delafossite CuInO2 (R-3m); r2SCAN with spin–orbit coupling (remark: The undoped crystal's own electrons and holes change the coefficient by 10 μV/K or more up to 10¹⁹ per cm³ at 600 K and up to 10²⁰ at 900 K, and the second set's often at heavier doping and lower temperature too. Those values, of which some even have their sign reversed, hang on the gap, and on giving electrons and holes the same relaxation time. r2SCAN usually makes a gap too narrow. HSE06 gives these bands a gap of 1.68 eV); thermoelectric power of the undoped crystal at 600 K -324 uV/K; thermoelectric power of the undoped crystal at 900 K -212 uV/K